Computed values

Crystal; Method; Wavenumber of the lowest-lying optical phonon at the Brillouin zone centre (negative if imaginary) [cm^-1]; Mean coefficient of linear thermal expansion at T = 300 K [ppm/K]; Mean Gruneisen parameter ⟨γ⟩ (300 K); Isobaric heat capacity at 300 K [J/(mol K)]; Entropy at 298.15 K [J/(mol K)]
chalcopyrite MgSiAs2; PBEsol; 71.01; 2.894; 0.338; 89.12; 118.96